Computed values

[PET-OMat-S (machine-learned potential)] TaCuCo4 [F-43m]: volume of the conventional unit cell = 287.8 Å³, number of atoms in the cell = 24
[SG4] Cu3Al [I4/mmm]: volume of the conventional unit cell = 96.12 Å³, number of formula units Z = 2
[rev-vdW-DF2] rhombohedral AlGeS [R-3m, #166]: volume of the conventional unit cell (hexagonal axes) = 402.7 Å³, number of formula units Z = 6, volume per atom = 22.37 Å³
[MACE-MPA-0 (machine-learned potential)] tetragonal SrZrRu2Si2 (strontium zirconium ruthenium silicide) [P4mm, #99]: volume of the conventional unit cell (6 atoms) = 122.2 Å³
[DFT (LDA)] tetragonal ZnGa2SnAs4 (zinc gallium tin arsenide) [I-42m, #121]: volume of the conventional unit cell = 372.1 Å³, number of formula units Z = 2
[rMS-RPBEl] cubic Pt2SiGe3 [Pn-3m, #224]: volume of the conventional unit cell = 210.8 Å³, number of formula units Z = 2
[r2SCAN+rVV10] monoclinic Y4CdCl12 (yttrium cadmium chloride) [C2/m, #12]: volume of the conventional unit cell = 2173 Å³, number of formula units Z = 4, volume per atom = 31.96 Å³
[DFT-r2SCAN] tetragonal KNaNb2O6 (potassium sodium niobium oxide) [P4/mmm, #123]: volume of the conventional unit cell (10 atoms) = 125.3 Å³
[DFT-PBEsol] MnAlSbS [R3m] (remark: not the ground state): volume of the conventional unit cell (hexagonal axes) = 296.5 Å³, number of atoms in the cell = 12
[DFT-r2SCAN] TaRh2 [Pnma]: volume of the conventional unit cell = 181.3 Å³, number of atoms in the cell = 12
[DFT-HSE06] tetragonal Mn3AgAs (manganese silver arsenide) [P-4m2, #115] (remark: doubtful: it relaxed to a cell whose proportions differ from the given one's by over 8%): volume of the conventional unit cell (Z = 1) = 113.4 Å³
[DFT-r2SCAN] orthorhombic SrCaAuAl intermetallic [Amm2, #38]: volume of the conventional unit cell (8 atoms) = 234.3 Å³
[MACE-MPA-0 (machine-learned potential)] hexagonal Ti6BAs2 [P-62m, #189]: volume of the conventional unit cell = 133.7 Å³, number of formula units Z = 1
[DFT (LDA)] CuPb2As3 [Cc]: volume of the conventional unit cell = 644.0 Å³, number of formula units Z = 4
[DFT-PBEsol] rhombohedral In4PAs3 [R-3m, #166]: volume of the conventional unit cell (hexagonal axes, 24 atoms) = 527.8 Å³, volume per atom = 21.99 Å³
[rMS-RPBEl] hexagonal Zr6Ga2P (zirconium gallium phosphide) [P-62m, #189]: volume of the conventional unit cell (Z = 1) = 180.2 Å³, volume per atom = 20.02 Å³
[DFT-PBEsol] trigonal NbHfCS [P3m1, #156]: volume of the conventional unit cell = 222.8 Å³, number of formula units Z = 4, volume per atom = 13.92 Å³
[r2SCAN+rVV10] tetragonal LaRu2Ge2 (lanthanum ruthenium germanide) [I4/mmm, #139]: volume of the conventional unit cell (Z = 2) = 186.0 Å³
[DFT-r2SCAN] hexagonal Ga2S3 (gallium sulfide) [P6_122, #178]: volume of the conventional unit cell (30 atoms) = 658.5 Å³
[r2SCAN+U] orthorhombic TiOF2 [Amm2, #38]: volume of the conventional unit cell = 363.6 Å³, number of atoms in the cell = 24
[r2SCAN+D3(BJ)] C26H16O2 [P2/c]: volume of the conventional unit cell = 819.4 Å³, number of atoms in the cell = 88, volume per atom = 9.311 Å³
[PET-OMAD-S (machine-learned potential)] YGe [F-43m]: volume of the conventional unit cell = 267.2 Å³, number of atoms in the cell = 8
[DFT-HSE06] triclinic Ca2Li2BrCl5 [P1, #1]: volume of the conventional unit cell (10 atoms) = 245.8 Å³
[HSE06+D3] Pd3P2S8 [P-3m1]: volume of the conventional unit cell = 283.4 Å³, number of atoms in the cell = 13
[DFT-PBEsol] tetragonal Cs2CrCl4 (cesium chromium chloride) [I4/mmm, #139]: volume of the conventional unit cell = 416.1 Å³, number of formula units Z = 2, volume per atom = 29.72 Å³
[r2SCAN+rVV10] rhombohedral (CH6N3)(BF4) [R3m, #160]: volume of the conventional unit cell (hexagonal axes) = 387.0 Å³, number of atoms in the cell = 45
[DFT-HSE06] Nb3Se2 [R-3m]: volume of the conventional unit cell (hexagonal axes) = 277.2 Å³, number of atoms in the cell = 15, volume per atom = 18.48 Å³
[DFT-r2SCAN] tetragonal NaZnP (sodium zinc phosphide) [P4/nmm, #129]: volume of the conventional unit cell (6 atoms) = 111.5 Å³
[DFT-PBEsol] hexagonal perovskite Nb4Ba5O15: volume of the conventional unit cell (24 atoms) = 337.7 Å³
[DFT-HSE06] tetragonal Sc3RhIn2 intermetallic [P4/mmm, #123]: volume of the conventional unit cell (Z = 1) = 123.1 Å³
[PET-OMAD-S+D3(BJ) (machine-learned potential)] sinoite (Si2N2O): volume of the conventional unit cell (Z = 4) = 235.2 Å³
[PBEsol0] tetragonal Cd2Hg2ZnS5 (cadmium mercury zinc sulfide) [I-4m2, #119]: volume of the conventional unit cell = 471.1 Å³, number of formula units Z = 2, volume per atom = 23.56 Å³